LaHf$_{2}$Zn (P4/mmm, tetragonal) | MS-PBEl | unit-cell volume 89.05 Å³ | number of formula units Z 1 | volume per atom 22.26 Å³
LiCaSb (Pnma, orthorhombic) | r2SCAN+rVV10 | unit-cell volume (Z = 4) 290.9 Å³
Ba4Mg2Sb3As (Cm) | WC | unit-cell volume 715.8 Å³ | number of formula units Z 2
Mo$_{2}$Pd$_{3}$Au$_{3}$ (Pmmn, orthorhombic) | MACE-MPA-0 (machine-learned potential) | unit-cell volume (Z = 2) 260.4 Å³ | volume per atom 16.28 Å³
HgSb$_{2}$ (P$\bar{3}$m1, trigonal) | r2SCAN+D4 | unit-cell volume (Z = 1) 111.8 Å³
Al6P5As (P3m1) | DFT (PBE) | unit-cell volume 255.4 Å³ | number of formula units Z 1 | volume per atom 21.28 Å³
Pb$_{3}$Cd$_{2}$SeTe$_{4}$ (R$\bar{3}$m, rhombohedral) | optB88-vdW | unit-cell volume (hexagonal axes) 938.8 Å³ | number of formula units Z 3
Ba$_{2}$NbN$_{3}$ (C2/c, monoclinic) | r2SCAN meta-GGA | unit-cell volume 968.2 Å³ | number of formula units Z 8 | volume per atom 20.17 Å³
Lu$_{3}$AuC (Pm$\bar{3}$m, cubic) | r2SCAN meta-GGA | unit-cell volume (Z = 1) 103.1 Å³
AlNbO4 (F-43m) | DFT (PBEsol) | unit-cell volume 568.8 Å³ | number of atoms in the cell 24 | volume per atom 23.70 Å³
Mg6TiS8 (Fm-3m) | DFT (PBEsol) | unit-cell volume (Z = 4) 1094 Å³
RuNb$_{2}$O$_{7}$ (P2$_{1}$/c, monoclinic) | r2SCAN+rVV10 | unit-cell volume 910.4 Å³ | number of atoms in the cell 80